DFT results

| formula | space group | functional | V/N [Å³ per atom] |
|---|---|---|---|
| orthorhombic Au2PtLu | Pmmn, #59 | DFT (r2SCAN) | 18 |